First-principles data

We ran r2SCAN meta-GGA on NiCa2SbO6 (space group Fm-3m, cubic) and found that its conventional cell volume is 455.7 Å³, its number of formula units Z is 4 and its volume per atom is 11.39 Å³.

When Ti2W10AlCu3 (space group Fmm2) is calculated with DFT (PBEsol), the conventional cell volume is 947.0 Å³ and the number of formula units Z is 4.

When CSi9 (space group Imm2) is calculated with DFT (PBEsol), the conventional cell volume (20 atoms) is 353.9 Å³.

When Am2(CN2)Cl2 (space group C2/m) is calculated with r2SCAN meta-GGA, the conventional cell volume is 285.5 Å³ and the number of atoms in the cell is 14.

We ran r2SCAN+rVV10 on WSnS4 (space group R3m, rhombohedral) and found that its conventional cell volume (hexagonal axes, Z = 3) is 364.9 Å³.

We ran DFT-LDA on Ti3Bi (space group Pm-3n) and found that its conventional cell volume is 139.3 Å³ and its number of atoms in the cell is 8.

When Ca3SrO12 (space group C2, monoclinic) is calculated with DFT (PBEsol), the conventional cell volume (32 atoms) is 400.7 Å³ and the volume per atom is 12.52 Å³.

When Ba6Ag3N (space group P21/c) is calculated with r2SCAN meta-GGA, the conventional cell volume is 772.4 Å³ and the number of formula units Z is 2.